We ran r2SCAN+rVV10 shifted to the HSE06 gap on Cs$_2$P$_2$Se$_6$Zn (P-1, No. 2) and found that its n(589 nm) at 51° from the a axis is 2.32, its principal refractive index at 589 nm (30° from b) is 2.40 and its refractive index at 589 nm at 4° to the c axis is 2.56.